{"compound": "NbRhPt4", "space_group": "No. 65", "method": "r²SCAN", "elastic constant (C11) [GPa]": 369, "elastic constant (C12) [GPa]": 214, "elastic constant (C13) [GPa]": 202, "elastic constant (C22) [GPa]": 368, "elastic constant (C23) [GPa]": 210, "elastic constant (C33) [GPa]": 369}